DFT results

Calculations on the Nb<sub>2</sub>Mn<sub>3</sub>Ni(0001) surface (space group P6<sub>3</sub>/mmc, #194) (terminated by half a plane of Ni, with Nb beneath) with r2SCAN yield a vertical relaxation of surface nickel (negative towards the centre of the slab) of -0.18 angstrom. Calculations on the Sc<sub>3</sub>Zn<sub>5</sub>(101) surface (space group I4/mmm, #139) (terminated by half a plane of Zn, with Zn and Sc beneath) with r2SCAN yield a vertical relaxation of surface zinc (negative towards the centre of the slab) of -0.31 angstrom.